Simulation summary

When oxygen-site chlorine (Cl_{O}) in wollastonite-type calcium metagermanate (2i site at (0.23, 0.64, 0.54)) is calculated with r²SCAN with HSE06 band edges, the zero phonon line (hole capture at charge -1) is 3.47 eV.